DFT results

At the DFT-PBEsol level, CsLi$_2$Cl$_3$ (P-4m2) (using the CsLi$_2$Br$_3$ cell parameters) (remark: doubtful) shows a hole eff. mass (directional harmonic avg.) of 2.615 m0.
At the MGGAC level, WMo3Se8 (P-6m2) (-3% biaxial strain in the (0001) plane) shows a hole eff. mass (directional harmonic avg.) of 0.769 m0.
According to BEEF-vdW, Na$_2$InGaSe$_4$ (I-4) has a hole eff. mass (directional harmonic avg.) of 0.534 m0.
According to DFT-r2SCAN, NaScO$_2$ (R-3m) (using the NaYbO$_2$ cell parameters) has a hole eff. mass (directional harmonic avg.) of 2.288 m0.